Simulation summary

| compound | symmetry | case | method | remark | result | measured |
|---|---|---|---|---|---|---|
| tungstenite (WS2) | P63/mmc | - | GW (G0W0 from r²SCAN) | - | computed band gap 1.6 eV | band gap = 1.35 eV (2H, bulk) |
| Fe2CrO5 | Cmcm | - | r²SCAN+U | - | electron density of states mass 13 m_e; effective density of conduction states at 300 K 1.2e+21 per cm³; distance to the next conduction band of its spin 0.00 eV; hole mass 4.3 m_e; hole density of states mass 7.3 m_e; effective density of valence states at 300 K 5e+20 per cm³ | - |
| CuZrF6 | C2/m | - | r²SCAN shifted to the HSE06 gap | - | refractive index at 589 nm (at 60° from a) 1.42; refractive index at 589 nm (along b) 1.44; refractive index at 589 nm (at 18° from c) 1.44 | - |
| C5H4O2N4 | P-1 | - | r²SCAN+rVV10 | - | elastic constant (C44) 10.0 GPa; elastic constant (C55) 24.2 GPa; elastic constant (C66) 5.1 GPa; elastic constant (C14) -5.1 GPa; elastic constant (C15) -3.2 GPa; elastic constant (C16) 6.0 GPa | - |
| cubic CdTe | - | (100) slab, outermost layer half a plane of Cd, subsurface Te, from the bulk band edges | r²SCAN+rVV10 | - | surface ionization energy 5.3 eV | CdTe (F-43m): surface ionisation energy = 5.9 eV (photoemission threshold) |
| Mg6Pd2In | Immm | - | r2SCAN meta-GGA | - | states at the Fermi level 0.32 per eV per atom | - |
| C12H10Li2N4O10 | P21/m | - | r²SCAN+rVV10 | - | mean Bader basin volume (Li) 3.2 Å³; mean Bader basin volume (C) 6.9 Å³; mean Bader basin volume (O) 16.6 Å³; mean Bader basin volume (N) 14.1 Å³; mean Bader basin volume (H) 2.9 Å³ | - |
| Cu2O | Fd-3m | electron carriers | r²SCAN with spin–orbit coupling | The undoped crystal's own electrons and holes change the coefficient by 10 μV/K or more up to 10¹⁸ per cm³ at 900 K, and the second set's often at heavier doping and lower temperature too. Those values hang on the gap, and on giving electrons and holes the same relaxation time. r2SCAN usually makes a gap too narrow. HSE06 gives these bands a gap of 2.55 eV | Seebeck coefficient at 900 K (doping 1e+18 per cm³) -630 μV/K; Seebeck coefficient at 900 K (doping 1e+19 per cm³) -445 μV/K; Seebeck coefficient at 900 K (doping 1e+20 per cm³) -251 μV/K; Seebeck coefficient at 900 K (doping 1e+21 per cm³) -88 μV/K | - |
| ZnS | I4/m | - | r2SCAN meta-GGA | - | lowest optical phonon at the zone centre (negative if imaginary) 57.86 cm⁻¹; mean electronic relative permittivity 4.657; long-wavelength refractive index (mean over directions) 2.158; birefringence (extraordinary less ordinary index) 0.034 | ZnS (phase not stated): refractive index = 2.37 (bulk value); ZnS (sphalerite, F-43m): electronic permittivity = 5.2; ZnS (wurtzite, P63mc): size of the birefringence = 0.004 (single crystal, at 1400 nm) |
| In2V3Mo6S18 | P-1 | double counting: fixed, bands: pbesol, kelvin: 600 | PBEsol+DMFT at 600 K with a fixed double counting | - | magnetic ions' share of the states at the poorer edge of the gap by DMFT, taken as 0 if there is no gap or a wide band sets it 0.00 % | - |
| Lu2CuGe4O12 | P-1 | - | r²SCAN+U | - | formation energy -2.4 eV/atom | - |
| Cd7S5SeTe | R3m | - | OFR2 | - | density of states within about 0.4 eV of the Fermi level 0.112 states/eV per atom | - |
| CoPt(100) (P4/mmm)/GdGaO3(100) (Pnma) interface | - | - | r²SCAN+rVV10 | - | shortest distance across 1.92 Å; interface dipole 0.152 eV | - |
| chalcopyrite GaAs0.5P0.5 | - | Si substitutional on Ga (Si_Ga), in the growth limit that most favours this defect | r²SCAN with HSE06 band edges | further charges may be stable | formation energy with Fermi level in mid gap 0.46 eV | - |
| Ba4SbTe2Cl | I4/mmm | - | PET-MAD-S 1.6 (machine-learned potential) | - | lowest optical phonon at the zone centre (negative if imaginary) 38.03 cm⁻¹ | - |
| Na3TcO4 | P2/c | - | r2SCAN meta-GGA | - | nearest neighbours (Tc–O) 1.88 Å; nearest neighbours (Na–O) 2.26 Å | - |
| Ba2NbO(PO4)2F | P21 | - | r2SCAN meta-GGA | - | elastic constant (C46) -1.0 GPa | - |
| Cu2Se3O6 | P-1 | - | HSE06 hybrid DFT | - | computed least direct gap 0.71 eV | - |
| RhNiCuZn | F-43m | (110) slab, slab thickness = 8.2 Å | vdW-DF-cx | doubtful: it includes the strain energy of another functional's geometry | surface energy 2.2 J/m2 | - |
| NiAs-type CoSb | - | - | r2SCAN meta-GGA | - | plasma frequency 3.96 eV; rms Fermi velocity 4.52 ×10⁵ m/s; resistivity times mean free path 14.6 ×10⁻¹⁶ Ω m²; lowest plasma frequency 3.32 eV; highest plasma frequency 4.25 eV; resistivity times mean free path along best axis 12.7 ×10⁻¹⁶ Ω m² | - |
| SrLaPt2P2 | P63/mmc | - | r2SCAN meta-GGA | - | bulk modulus 104 GPa | - |
| V2Se9 | C2/c | - | r²SCAN+rVV10 | - | shear modulus 8.3 GPa; Young's modulus 21.9 GPa; Poisson ratio 0.32; density 4.98 g/cm³; hydrostatic bulk modulus 17.6 GPa; universal anisotropy index 8.2 | - |
| Na3CaFe2(PO4)3 | C2/c | - | r²SCAN+U | - | largest atomic moment 3.44 μB; magnetisation 0.00 T; lead of parallel spins over the best other order -4 meV per magnetic atom | - |
| InAl7N8 | Cm | interstitial Al | r²SCAN with HSE06 band edges | - | unpaired electrons (charge +3) 0.00; unpaired electrons (charge +2) 1; unpaired electrons (charge +1) 0.00 | - |